First-principles data

Task: estimate the TPSS result for YAl2 (space group P6/mmm) (+2% biaxial strain in the (0001) plane, other dimensions held).
Answer: DOS within ~0.2 eV of EF 0.417 states/eV per atom, Fermi-surface average of vF 5.716 10⁵ m/s and average in-plane stress (tensile positive) 3.846 GPa

Q: What does r²SCAN+rVV10 give for MnTiTe4 (space group P-3m1, no. 164)?
A: The Fermi-level DOS including spin-orbit effects is 0.53 per eV per atom.

Task: estimate the DFT (r2SCAN) result for ordered Hf0.25Ti0.75Zn2 (space group P3m1, no. 156).
Answer: DOS at EF 0.47 per eV per atom

Q: What does DFT (r2SCAN) give for CaEuZn2Ge2 (space group P-3m1, no. 164)?
A: The μ0M is 0.62 T and the spin polarization ratio at the Fermi level is 88 %.